| formula | space group | method | result |
|---|---|---|---|
| C14H10N4 | P-1, No. 2 | r2SCAN+D3(BJ) | volume of the unit cell 262.6 Å³; number of atoms in the cell 28 |
| PbTaO3F | P21/c | r²SCAN | volume of the unit cell (48 atoms) 721.9 Å³ |
| copper vanadium oxide (CuVO4) | Imma, No. 74 | r2SCAN+U | volume of the unit cell 260.9 Å³; number of atoms in the cell 24; volume per atom 10.87 Å³ |
| KZnBr3·2H2O | P21/c | r²SCAN | volume of the unit cell (Z = 4) 818.4 Å³ |
| HfTa2N3 | P-3m1 | MACE-MPA-0 (machine-learned potential) | volume of the unit cell 66.94 Å³; number of atoms in the cell 6 |
| rubidium thallium copper iodide (RbTlCu2I4) | I222, No. 23 | r2SCAN+rVV10 | volume of the unit cell 584.5 Å³; number of formula units Z 2 |
| alpha-lithium aluminate | - | PET-MAD-S 1.6 (machine-learned potential) | volume of the unit cell (hexagonal axes, Z = 3) 95.38 Å³; volume per atom 7.949 Å³ |
| CuPS4 | P-1, No. 2 | HSE06+D3(BJ) | volume of the unit cell 274.0 Å³; number of atoms in the cell 12 |